InTa<sub>3</sub> (space group #123) (+2.4% uniaxial deformation along [001]) was studied in r2SCAN, where its ⟨ε<sub>⊥</sub>⟩ equals -0.720 %. Within r2SCAN, Ga<sub>2</sub>Ni<sub>3</sub>Sc (space group #194) (-1% uniaxial deformation along [0001]) is found to have a ⟨ε<sub>⊥</sub>⟩ of 0.233 %. Al<sub>3</sub>Cu<sub>3</sub>Ru (space group #160) (+2% uniaxial deformation along [11-20]) was studied in r2SCAN, where its ⟨ε<sub>⊥</sub>⟩ equals -0.766 %. Within r2SCAN, wurtzite indium(III) antimonide (space group #186) (+2.4% uniaxial deformation along [0001]) is found to have a ⟨ε<sub>⊥</sub>⟩ of -0.417 %. CsS<sub>2</sub>Sc (space group #194) (-3% uniaxial deformation along [1-100]) was studied in HSE06, where its ⟨ε<sub>⊥</sub>⟩ equals 0.713 %.